Computed values

We ran r2SCAN+U+rVV10 on Cl₆ISe₆W (space group P1̄, No. 2) and found that its C11 is 32.4 GPa, its C12 is 8.9 GPa, its C13 is 13.5 GPa, its C22 is 24.8 GPa, its C23 is 11.6 GPa and its C33 is 28.8 GPa.

When CaCuGe (space group Pnma, No. 62) is calculated with r²SCAN, the C11 is 98.7 GPa, the C12 is 32.0 GPa, the C13 is 41.4 GPa, the C22 is 161 GPa, the C23 is 49.1 GPa and the C33 is 127 GPa.

When Ca₂NiZn₂ (space group C2/m, No. 12) is calculated with r²SCAN, the C11 is 59.0 GPa, the C12 is 33.7 GPa, the C13 is 28.8 GPa, the C22 is 66.9 GPa, the C23 is 41.8 GPa and the C33 is 82.6 GPa.

When HfN₂Ti₂ (space group Immm, No. 71) is calculated with r²SCAN, the C44 is 109 GPa, the C55 is 171 GPa and the C66 is 130 GPa.